First-principles data

Compound, Space group, System, Theory, Percentage ratio of third-order to harmonic forces under classical thermal sampling, Percent 4-phonon contribution to τ⁻¹ of heat-carrying phonons, Wigner coherence term as a percentage of total κ_L
MgGa2SiAs4, I-42m, at 600 K, r2SCAN, 24, 16, 1